| crystal | symmetry | functional | lightness (L*) | redness (a*) | colour coordinate b* | CIELAB chroma C* |
|---|---|---|---|---|---|---|
| BaCaAg2Bi2 | P-3m1 | r2SCAN+rVV10 | 77 | -1 | 1 | 1 |